Computed values

MACE-MPA-0 (machine-learned potential) predicts that AgRb₅O₂Te (space group P4/mmm) has a Voigt–Reuss–Hill shear modulus of 8.79 GPa, a Young's modulus (Voigt–Reuss–Hill average) of 22.97 GPa, an elastic stiffness constant C11 of 34.38 GPa, an elastic stiffness constant C12 of 8.56 GPa, an elastic stiffness constant C13 of 12.73 GPa and an elastic stiffness constant C33 of 44.24 GPa.
r²SCAN+U predicts that MgFeSiO4 (space group Pnma) has a Si rms displacement from equilibrium along a, ⟨u_a²⟩^(1/2), at 298 K of 0.067 Å, a u_rms(Si) along b at 298 K of 0.065 Å, a 298 K rms displacement ⟨u_c²⟩^(1/2) of silicon atoms of 0.055 Å, an O rms displacement from equilibrium along a, ⟨u_a²⟩^(1/2), at 298 K of 0.081 Å, a u_rms(O) along b at 298 K of 0.077 Å and a 298 K rms displacement ⟨u_c²⟩^(1/2) of oxygen atoms of 0.071 Å.
DFT (LDA) predicts that LiPN₂ (space group I-42d) has an orientationally averaged effective hole mass (harmonic average) of 1.251 mₑ.
DFT-r2SCAN gives Au₆AgPd₅ (space group Cmmm) an average QTAIM atomic volume of Pd of 15.3 Å³, an average QTAIM atomic volume of Ag of 14.8 Å³ and an average QTAIM atomic volume of Au of 17.5 Å³.
r²SCAN+rVV10 with HSE06 band edges gives P-4m2 AlInP2(100) [zincblende (110)] on Fd-3m Ge(110) (remark: not checked against measurements) a valence band offset Ev(film) − Ev(substrate) of -1.37 eV and a conduction band offset Ec(film) − Ec(substrate) of 0.15 eV.
r²SCAN+U predicts that Sn₂CrSrF₈ (space group Pmmm) has a maximum spin moment within an atomic sphere of 3.23 Bohr magnetons.
DFT-r2SCAN predicts that BiZn2VO6 (space group P-1) has a Bi root mean square displacement (1D RMSD) at 298 K of 0.084 Å, a Zn root mean square displacement (1D RMSD) at 298 K of 0.097 Å, a V root mean square displacement (1D RMSD) at 298 K of 0.078 Å and an O root mean square displacement (1D RMSD) at 298 K of 0.103 Å.
DFT-r2SCAN gives TaCaSbO₆ (space group P-31c) an elastic modulus c11 of 259 GPa, an elastic modulus c12 of 126 GPa, an elastic modulus c13 of 57.8 GPa, an elastic modulus c33 of 110 GPa, an elastic modulus c44 of 44.2 GPa and an elastic modulus c15 of 11.5 GPa.
DFT-r2SCAN predicts that Sr3Cu2Sc2O5S2 (space group I4/mmm) has an electron band mass of 0.44 mₑ.
DFT-r2SCAN predicts that AgZn2AlTe4 (space group Pmn21) has a compression modulus of 48 GPa.
DFT-r2SCAN predicts that TaPaBaO₆ (space group P-31c) has a splitting of the top two valence bands of 0.00 eV.
r²SCAN+rVV10 gives KCaBiBr6 (space group P-31c) a bromine electric field gradient (Vzz) of 19.5 ×10²¹ V/m², a Br-site field-gradient asymmetry parameter of 0.51, a Br quadrupolar coupling constant CQ (absolute value) of 146 MHz and a highest NQR transition frequency for Br of 76.0 MHz.